Computed values

When tetragonal Na<sub>2</sub>MgAl<sub>2</sub>SiO<sub>4</sub>(PO<sub>4</sub>)<sub>2</sub> (space group I4<sub>1</sub>/acd) is calculated with r²SCAN, the magnetic moment per formula unit is 0.00 μB.

We ran r2SCAN+rVV10 on Lu2Ni2Pb (space group Cmmm) and found that its magnetic moment per formula unit is 0.00 μB.

When trigonal SnSbTe (space group P-3m1) is calculated with r²SCAN, the magnetic moment per formula unit is 0.00 μB.

When TlNdTe2 (space group R-3m) is calculated with PBEsol (remark: other calculations of this phase find no net moment), the magnetic moment per formula unit is 3.06 μB.

We ran r²SCAN on tetragonal KIn<sub>3</sub>Sn (space group P4/nmm) and found that its magnetic moment per formula unit is 0.00 μB.

We ran rVV10 on monoclinic VSnS<sub>4</sub> (space group P2/m) (remark: another spin order may be lower) and found that its magnetic moment per formula unit is 0.74 μB.

When rhombohedral CdMnIn<sub>4</sub>S<sub>8</sub> (space group R3m) is calculated with r2SCAN+rVV10, the magnetic moment per formula unit is 0.00 μB.

We ran r²SCAN on tetragonal Cu<sub>6</sub>ZnSn (space group P4/mmm) and found that its magnetic moment per formula unit is 0.00 μB.